First-principles data

r2SCAN+SOC predicts that beta-AuSe in C2/m (remark: The undoped crystal's own electrons and holes change the coefficient by 10 μV/K or more up to 10²⁰ per cm³ at 300 K, up to 10²⁰ at 600 K and up to 10²⁰ at 900 K, and the second set's often at heavier doping and lower temperature too. Those values, of which some even have their sign reversed, hang on the overlap, and on giving electrons and holes the same relaxation time. r2SCAN can close a real gap. HSE06 gives these bands a gap of 0.15 eV) has a undoped Seebeck coefficient (third, 300 K) of 103 μV/K, a undoped Seebeck coefficient (third, 600 K) of 81 μV/K and a undoped Seebeck coefficient (third, 900 K) of 57 μV/K. HSE06+SOC predicts that Cs2PdI2Cl4 in I4/mmm has a undoped Seebeck coefficient (a, 900 K) of 240 μV/K and a undoped Seebeck coefficient (c, 900 K) of -701 μV/K.